Within r2SCAN meta-GGA, CaHfGe2O7 (space group C2, no. 5) is found to have a static dielectric constant of 16.6.